1. Ti₄Ta₂In [C2/m, #12]: DFT (r2SCAN) local magnetic moment on Ta -0.11 μ_B, local magnetic moment on In -0.05 μ_B
2. LaBi₃Cr₄O₁₂ [Pm, #6]: r2SCAN+U hole effective mass mh* at 3° from [001] 1.3 mₑ, effective hole mass along a direction tilted 3° from the normal to the b–c plane 1.9 mₑ, b-axis hole mass mh,b 4.1 mₑ
3. monoclinic HfO₂ [P2₁/c, #14], (Mg_{Hf} + Ti_{Hf}) complex: hybrid DFT (HSE06) Eb (energy cost of separating the pair) for (Mg_{Hf}–Ti_{Hf})× from Mg_{Hf}× + Ti_{Hf}× 0.38 eV, Eb (energy cost of separating the pair) for (Mg_{Hf}–Ti_{Hf})′′ from Mg_{Hf}′′ + Ti_{Hf}× 0.26 eV, Eb (energy cost of separating the pair) for (Mg_{Hf}–Ti_{Hf})′′′ from Mg_{Hf}′′ + Ti_{Hf}′ -0.36 eV
4. ordered Sn₀.₅Ge₀.₅Se [P2₁/m, #11]: r2SCAN+rVV10 single-crystal elastic constant C46 3.4 GPa
5. LiAsF₆·3H₂O [P6₃mc, #186], electron transport: r2SCAN with spin–orbit coupling max. power factor/τ (T = 300 K) 3.9 ×10¹⁰ W/(m K² s), max. power factor/τ (T = 600 K) 9.9 ×10¹⁰ W/(m K² s), max. power factor/τ (T = 900 K) 15 ×10¹⁰ W/(m K² s)
6. CuGaTe2 [R3m]: r2SCAN with spin–orbit coupling (remark: The undoped crystal's own electrons and holes change the coefficient by 10 μV/K or more up to 10²⁰ per cm³ at 300 K, up to 10²¹ at 600 K and up to 10²¹ at 900 K, and the second set's often at heavier doping and lower temperature too. Those values, of which some even have their sign reversed, hang on the overlap, and on giving electrons and holes the same relaxation time. r2SCAN can close a real gap. HSE06 gives these bands no gap) Sa (undoped, 300 K) -3 μV/K, Sa (undoped, 600 K) -23 μV/K, Sa (undoped, 900 K) -34 μV/K, Sc (undoped, 300 K) -41 μV/K, Sc (undoped, 600 K) -78 μV/K, Sc (undoped, 900 K) -103 μV/K
7. Sc₆Pd₅Pt [Immm, #71]: DFT (r2SCAN) unscreened Drude plasma energy 5.73 eV, unscreened plasma energy (minimum over polarisation directions) 5.38 eV, lowest volume plasmon energy Ep 10.78 eV, quasi-static Q_LSPR (−ε1/ε2) at 633 nm 0.98, total solar absorptance of an opaque surface 37 %, T_lum (film thickness 10 nm) 59 %
8. La12YIn3 [P4/mmm]: DFT (r2SCAN) magnetization 0.011 T, P(EF) 5 %
9. Ni₇(TeO₃)₆Cl₂ [R3̄, #148]: r2SCAN+U linear pressure coefficient of Eg -10.7 meV/GPa, computed V(dE_g/dV) 0.57 eV, computed volume deformation potential of the minimum direct band gap 0.25 eV, volume dependence of the magnetic moment, ∂ln m/∂ln V 0.03, hydrostatic bulk modulus 53.1 GPa
10. K4Au4SeS7 [Imm2]: DFT (PBEsol) ΔHf -0.59 eV per atom
11. RbGeB₃O₇ [Pna2₁, #33]: DFT (r2SCAN) average Bader volume of Rb 27.4 Å3, average Bader volume of Ge 7.5 Å3, average Bader volume of B 1.4 Å3, average Bader volume of O 16.3 Å3
12. Cs2TlYCl6 [P21/c]: r2SCAN+rVV10 chlorine 3p occupation number per atom 5.6, occupied Cl 3p band centre relative to the VBM -1.68 eV